Calculated properties

| Compound | Symmetry | System | Method | Remark | Result |
|---|---|---|---|---|---|
| Y₃Mg₁₁ | Immm, orthorhombic | - | r2SCAN meta-GGA | - | mean Bader charge on yttrium atoms 1.20 e; mean Bader charge on magnesium atoms -0.26 e |
| ZnS | P3m1 | Li on Zn's site, site 1b at 1/3 2/3 0.13, in the growth that favours it most | r²SCAN with HSE06 band edges | further charges may be stable | charge-state +1 formation energy (E_F at the VB maximum) 1.44 eV; charge-state 0 formation energy (E_F at the VB maximum) 1.10 eV; charge-state -1 formation energy (E_F at the VB maximum) 1.53 eV |
| Ba₂ZnSbO₆ | Fm3̄m, cubic | - | r2SCAN meta-GGA | - | magnetization 0.085 T; P(E_F) -99 % |
| In7IrTaO8 | F-43m | - | r2SCAN meta-GGA | - | shear elastic modulus 46.9 GPa; elastic modulus 124 GPa; lateral contraction ratio ν 0.32; ρ_calc 7.81 g/cc; inverse volume compressibility 113 GPa; universal anisotropy factor A_U 0.59 |
| CsAcGeS₄ | P2₁/m, monoclinic | - | r²SCAN+rVV10 | - | mean atoms-in-molecules (AIM) basin volume for Cs 38.6 Å^3; mean atoms-in-molecules (AIM) basin volume for Ac 24.4 Å^3; mean atoms-in-molecules (AIM) basin volume for Ge 12.3 Å^3; mean atoms-in-molecules (AIM) basin volume for S 32.7 Å^3 |
| PdGaSi | F4̄3m, cubic | - | r2SCAN meta-GGA | - | bare intraband plasma frequency ħω_p 7.34 eV; lowest plasmon excitation energy 16.58 eV; −ε′/ε″ (633 nm) 0.25; α_s (opaque sample) 34 %; T_lum (film thickness 10 nm) 31 %; interband ε_2 averaged over 800–2500 nm 15 |
| Sc4OsCl4 | C2/c | - | r2SCAN meta-GGA | - | average on-site force constant of Sc 129 N/m; average on-site force constant of Os 257 N/m; average on-site force constant of Cl 65 N/m |
| BaSbTe₂F | P4/nmm, tetragonal | Sb-121 Moessbauer spectrometry | r²SCAN+rVV10 | - | isomer shift at Sb nuclei (InSb standard) -5.10 mm/s; Mössbauer quadrupole coupling of antimony 4.02 mm/s; electric field gradient V_zz at Sb -9.18 ×10²¹ V/m²; Sb quadrupolar asymmetry parameter η_Q 0.00 |
| amorphous Fe59Co21P20 | - | - | r2SCAN meta-GGA | a learned potential made the glass | constant-volume specific heat (harmonic approximation, 500 K) 0.467 J g⁻¹ K⁻¹; constant-volume specific heat (harmonic approximation, 600 K) 0.473 J g⁻¹ K⁻¹ |
| CrNbSe₅ | P2₁/m, monoclinic | - | r²SCAN+rVV10 | - | volume dependence of the magnetic moment, ∂ln m/∂ln V 0.16; inverse volume compressibility 39.0 GPa |
| lanthanum hafnium oxynitride (LaHfO₂N) | I2₁2₁2₁, orthorhombic | - | r2SCAN meta-GGA | - | maximum TSM electromechanical coupling k² 0.9 %; highest transverse thin-film piezoelectric coefficient e_31,f 0.91 C/m²; maximum thin-film energy harvesting figure of merit 2.3 GPa |
| La₂MnSbO₇ | Imma, orthorhombic | - | r²SCAN+U shifted to the HSE06 gap | - | calculated onset energy in excess of the band gap E_g 0.75 eV; direct absorption edge (α = 10 μm⁻¹) 3.41 eV; coefficient of direct absorption for 589 nm light 0.54 per μm; ideal solar cell efficiency for a 0.5 μm thick absorber with direct absorption only 10.5 % |
| Sc4Mg5Co2 | P2/m | - | r2SCAN meta-GGA | - | largest sphere-integrated spin magnetic moment 1.02 μ_B |
| Sn2VMo2Se10 | P-3m1 | on the lattice of Sn2VMo2S10 | TM | - | N(E) within ~0.4 eV of E_F 0.461 states/eV per atom; spin polarisation of the electronic states near the Fermi level 25.97 %; largest local spin magnetic moment μ_spin 1.319 μ_B |
| Ca₃Ag₉Al₂ | Immm, orthorhombic | - | r2SCAN meta-GGA | - | bare intraband plasma frequency ħω_p 4.65 eV; unscreened plasma energy (minimum over polarisation directions) 3.93 eV; lowest plasmon excitation energy 8.39 eV; −ε′/ε″ (633 nm) 1.5; α_s (opaque sample) 21 %; T_lum (film thickness 10 nm) 36 % |
| Mg2P2Se6 | R-3 | Sb on Se's site | HSE06 hybrid DFT | - | E_c − ε(+1/+2) 2.56 eV; ε(0/+1) − E_v 0.75 eV; E_c − ε(0/+1) 2.26 eV; ε(−1/0) − E_v 1.48 eV |